| Compound | Space group | Case | Functional | Remark | Result |
|---|---|---|---|---|---|
| monoclinic gallium oxide | - | vacancy–Ca defect pair (V$_{\mathrm{Ga}}$–Ca$_{\mathrm{Ga}}$) | HSE06 hybrid DFT | Ca_Ga–v_Ga(0) can rearrange into a lower defect; Ca_Ga–v_Ga can rearrange into a lower defect; v_Ga can rearrange into a lower defect | pair binding energy (positive = bound) for neutral defects 2.18 eV |
| ferroelectric orthorhombic hafnium oxide | - | Ti–Mg defect pair (Ti$_{\mathrm{Hf}}$–Mg$_{\mathrm{Hf}}$) | PBE0 | Mg_Hf–Ti_Hf(-4) may not be converged | pair binding energy (positive = bound) for Mg$_{\mathrm{Hf}}$ (q = -2) + Ti$_{\mathrm{Hf}}$ (q = -2) ⇌ (Mg$_{\mathrm{Hf}}$-Ti$_{\mathrm{Hf}}$) (q = -4) -0.58 eV |
| gallium arsenide (GaAs) | - | H–Si defect pair (H$_{\mathrm{i}}$–Si$_{\mathrm{As}}$) | HSE06 hybrid DFT | - | pair binding energy (positive = bound) for Fermi level at the valence band maximum 0.91 eV; pair binding energy (positive = bound) for Fermi level in the middle of the gap 0.91 eV; pair binding energy (positive = bound) for Fermi level at the conduction band minimum 0.03 eV; pair binding energy (positive = bound) for neutral defects 2.26 eV |
| theta-alumina | C2/m | H–N defect pair (H$_{\mathrm{i}}$–N$_{\mathrm{O}}$) | HSE06 hybrid DFT | - | pair binding energy (positive = bound) for N$_{\mathrm{O}}$ (q = +1) + H$_{\mathrm{i}}$ (q = +1) ⇌ (N$_{\mathrm{O}}$-H$_{\mathrm{i}}$) (q = +2) -0.30 eV; pair binding energy (positive = bound) for N$_{\mathrm{O}}$ (q = -1) + H$_{\mathrm{i}}$ (q = +1) ⇌ (N$_{\mathrm{O}}$-H$_{\mathrm{i}}$) (q = 0) 2.14 eV; pair binding energy (positive = bound) for N$_{\mathrm{O}}$ (q = -1) + H$_{\mathrm{i}}$ (q = -1) ⇌ (N$_{\mathrm{O}}$-H$_{\mathrm{i}}$) (q = -2) -0.78 eV |
| c-indium oxide | - | vacancy–C defect pair (V$_{\mathrm{O}}$–C$_{\mathrm{O}}$) | HSE06 hybrid DFT | C_O–v_O(+6) may not be converged; C_O(+6) may not be converged | pair binding energy (positive = bound) for Fermi level in the middle of the gap -1.66 eV |
| monoclinic IGZO (InGaZnO$_{4}$) | P2/m | vacancy–Sn defect pair (V$_{\mathrm{In}}$–Sn$_{\mathrm{In}}$), ordered alloy phase | r2SCAN meta-GGA | - | pair binding energy (positive = bound) for Sn$_{\mathrm{In}}$ (q = +1) + V$_{\mathrm{In}}$ (q = -2) ⇌ (Sn$_{\mathrm{In}}$-V$_{\mathrm{In}}$) (q = -1) 0.96 eV; pair binding energy (positive = bound) for Sn$_{\mathrm{In}}$ (q = +1) + V$_{\mathrm{In}}$ (q = -3) ⇌ (Sn$_{\mathrm{In}}$-V$_{\mathrm{In}}$) (q = -2) 1.22 eV |
| zinc oxide (ZnO) | - | vacancy–N defect pair (V$_{\mathrm{Zn}}$–N$_{\mathrm{O}}$) | HSE06 hybrid DFT | N_O–v_Zn can rearrange into a lower defect | pair binding energy (positive = bound) for Fermi level in the middle of the gap 2.39 eV; pair binding energy (positive = bound) for Fermi level at the conduction band minimum -0.44 eV; pair binding energy (positive = bound) for neutral defects 2.40 eV |
| 2H-tungsten disulfide | P6$_{3}$/mmc | C–C defect pair (C$_{\mathrm{S}}$–C$_{\mathrm{S}}$) | HSE06 hybrid DFT | - | pair binding energy (positive = bound) for C$_{\mathrm{S}}$ (q = 0) + C$_{\mathrm{S}}$ (q = 0) ⇌ (C$_{\mathrm{S}}$-C$_{\mathrm{S}}$) (q = 0) 0.70 eV; pair binding energy (positive = bound) for C$_{\mathrm{S}}$ (q = -1) + C$_{\mathrm{S}}$ (q = 0) ⇌ (C$_{\mathrm{S}}$-C$_{\mathrm{S}}$) (q = -1) 0.87 eV; pair binding energy (positive = bound) for C$_{\mathrm{S}}$ (q = -1) + C$_{\mathrm{S}}$ (q = -1) ⇌ (C$_{\mathrm{S}}$-C$_{\mathrm{S}}$) (q = -2) 0.49 eV |
| low quartz (silica) | - | C–C defect pair (C$_{\mathrm{Si}}$–C$_{\mathrm{Si}}$) | HSE06 hybrid DFT | the host may rearrange around C_Si–C_Si(-2); some electrons of C_Si–C_Si(-2) may be the host's own; some electrons of C_Si(-2) may be the host's own; the host may rearrange around C_Si(-2) | pair binding energy (positive = bound) for C$_{\mathrm{Si}}$ (q = -2) + C$_{\mathrm{Si}}$ (q = 0) ⇌ (C$_{\mathrm{Si}}$-C$_{\mathrm{Si}}$) (q = -2) 1.62 eV |
| gallium nitride (GaN) | - | H–Cd defect pair (H$_{\mathrm{i}}$–Cd$_{\mathrm{Ga}}$) | r2SCAN meta-GGA | - | pair binding energy (positive = bound) for Cd$_{\mathrm{Ga}}$ (q = -1) + H$_{\mathrm{i}}$ (q = +1) ⇌ (Cd$_{\mathrm{Ga}}$-H$_{\mathrm{i}}$) (q = 0) 1.16 eV |
| alpha-quartz germanium dioxide | P3$_{1}$21 | F–Al defect pair (F$_{\mathrm{O}}$–Al$_{\mathrm{Ge}}$) | r2SCAN meta-GGA | - | pair binding energy (positive = bound) for Al$_{\mathrm{Ge}}$ (q = 0) + F$_{\mathrm{O}}$ (q = +1) ⇌ (Al$_{\mathrm{Ge}}$-F$_{\mathrm{O}}$) (q = +1) 0.67 eV; pair binding energy (positive = bound) for Al$_{\mathrm{Ge}}$ (q = -1) + F$_{\mathrm{O}}$ (q = +1) ⇌ (Al$_{\mathrm{Ge}}$-F$_{\mathrm{O}}$) (q = 0) 1.47 eV |